At the HSE06 level, a neutral Cd-on-Zn antisite (site 4 of 5) in CdZn5S2Se4 (space group P3m1) (36-atom cell) shows a mean outward shift of the defect site's first shell of neighbours of 0.147 Å and a largest shift of a host atom of 0.154 Å. According to r²SCAN, the neutral N vacancy in pyrite-type SnN$_2$ (24 atoms per supercell) has a mean outward shift of the defect site's first shell of neighbours of -0.030 Å and a largest shift of a host atom of 0.053 Å. According to PBEsol, the neutral La vacancy in La$_6$UO$_{12}$ (space group R$\bar{3}$, no. 148) (38 atoms per supercell) has a mean outward shift of the defect site's first shell of neighbours of 0.311 Å and a largest shift of a host atom of 0.464 Å. According to r²SCAN, the neutral O vacancy (3-fold site) in Sc$_6$BiO$_{12}$ (space group R$\bar{3}$, no. 148) (38 atoms per supercell) has a mean outward shift of the defect site's first shell of neighbours of 0.189 Å and a largest shift of a host atom of 0.448 Å. At the HSE06 level, the neutral Ga vacancy in Ga$_2$AlBN$_4$ (space group P$\bar{4}$2m, no. 111) (32 atoms per supercell) shows a mean outward shift of the defect site's first shell of neighbours of 0.119 Å and a largest shift of a host atom of 0.144 Å. At the r²SCAN level, a neutral Ga-on-In antisite defect (site 3 of 3) in In$_3$Ga$_2$Al$_3$As$_8$ (space group Cm, no. 8) (48 atoms per supercell) shows a mean outward shift of the defect site's first shell of neighbours of -0.142 Å and a largest shift of a host atom of 0.162 Å. At the r²SCAN level, a neutral Cs vacancy (8-fold site) in Cs4SrSn3Se9 (space group R3) (34-atom cell) shows a mean outward shift of the defect site's first shell of neighbours of 0.076 Å and a largest shift of a host atom of 0.538 Å. At the r²SCAN level, the neutral Ti vacancy (6-fold site) in Ba$_2$Ti$_5$O$_9$ (space group P4/mmm, no. 123) (32 atoms per supercell) shows a mean outward shift of the defect site's first shell of neighbours of 0.147 Å and a largest shift of a host atom of 0.314 Å. According to r²SCAN, the neutral P vacancy in La$_8$As$_3$P$_3$N (space group R$\bar{3}$m, no. 166) (30 atoms per supercell) has a mean outward shift of the defect site's first shell of neighbours of 0.042 Å and a largest shift of a host atom of 0.138 Å. At the r²SCAN level, a neutral Mg-on-Pd antisite defect (next to 6 Au, 2 Mg and 4 Pd) in Mg$_2$Pd$_5$Au$_5$ (space group C2/m, no. 12) (36 atoms per supercell) shows a mean outward shift of the defect site's first shell of neighbours of 0.003 Å and a largest shift of a host atom of 0.096 Å. According to r²SCAN, a neutral S vacancy in Ag2TeS (space group Pc) (32-atom cell) has a mean outward shift of the defect site's first shell of neighbours of -0.199 Å and a largest shift of a host atom of 0.852 Å. At the r²SCAN level, the neutral Hg vacancy (next to 3 Se and 1 Te) in Cd$_4$Hg$_2$Se$_5$Te (space group Cm, no. 8) (36 atoms per supercell) shows a mean outward shift of the defect site's first shell of neighbours of -0.236 Å and a largest shift of a host atom of 0.423 Å. At the r²SCAN level, a neutral La-on-Rh antisite defect in La$_2$Rh$_3$Zn (space group R$\bar{3}$m, no. 166) (24 atoms per supercell) shows a mean outward shift of the defect site's first shell of neighbours of 0.121 Å and a largest shift of a host atom of 0.380 Å. According to r²SCAN, the neutral Al vacancy in Ti$_2$NiAl (space group I4/mmm, no. 139) (32 atoms per supercell) has a mean outward shift of the defect site's first shell of neighbours of -0.065 Å and a largest shift of a host atom of 0.068 Å. According to r²SCAN, the neutral Al vacancy in CdAl$_2$Te$_4$ (space group P$\bar{4}$2m, no. 111) (28 atoms per supercell) has a mean outward shift of the defect site's first shell of neighbours of -0.367 Å and a largest shift of a host atom of 0.874 Å. According to r²SCAN, a neutral Si-on-Al antisite defect in LaAl$_2$Si$_2$ (space group I4/mmm, no. 139) (45 atoms per supercell) has a mean outward shift of the defect site's first shell of neighbours of -0.045 Å and a largest shift of a host atom of 0.061 Å. At the r²SCAN level, a neutral Ca-on-Sn antisite defect in Ca$_3$Sn (space group P6$_3$/mmc, no. 194) (24 atoms per supercell) shows a mean outward shift of the defect site's first shell of neighbours of 0.104 Å and a largest shift of a host atom of 0.136 Å.